When CrV3O10 (P-4m2) is calculated with r2SCAN, the MFA critical temperature T_c is 217 K, the Weiss constant θ is 217 K and the energy span of the magnon dispersion is 242 meV. We ran r2SCAN on Ti2PdPt (P4/mmm) and found that its MFA critical temperature T_c is 332 K and its energy span of the magnon dispersion is 609 meV. We ran r2SCAN on TlFe2S3 (P21/m) and found that its MFA critical temperature T_c is 1920 K, its Weiss constant θ is -1590 K, its energy span of the magnon dispersion is 287 meV and its largest spin-wave velocity is 97 km s⁻¹. We ran r²SCAN+rVV10 on BrGd2IO2 (P4mm, #99) and found that its MFA critical temperature T_c is 12 K, its Weiss constant θ is -27 K and its energy span of the magnon dispersion is 0.91 meV. We ran r2SCAN on MgS4Ti2 (C2/m, #12) and found that its MFA critical temperature T_c is 681 K and its Weiss constant θ is 681 K. We ran r2SCAN on V5Zn2 (I4/mmm, #139) and found that its MFA critical temperature T_c is 1140 K and its largest spin-wave velocity is 120 km s⁻¹. When AgBaGdSSe2 (Cmcm, #63) is calculated with r²SCAN+rVV10, the MFA critical temperature T_c is 2.6 K and the Weiss constant θ is -3.5 K. When CrH6K2Na (Fm-3m, #225) is calculated with r2SCAN, the MFA critical temperature T_c is 7.0 K, the Weiss constant θ is -21 K, the energy span of the magnon dispersion is 2.4 meV, the largest spin-wave velocity is 1.5 km s⁻¹ and the minimum magnon velocity v_min is 0.10 km s⁻¹.